Crystal	Functional	Remark	Result
cubic RuSi(100)/trigonal BaMg₂Bi₂(10-11)	r2SCAN+rVV10 with HSE06 band edges	-	E_c(RuSi) - E_c(BaMg₂Bi₂) -0.39 eV
F-43m AlAs(110) on I-42d CuInS2(110)	r2SCAN+rVV10 with dielectric-dependent hybrid r2SCAN band edges	this method missed its lab check	E_c(AlAs) - E_c(CuInS₂) 1.07 eV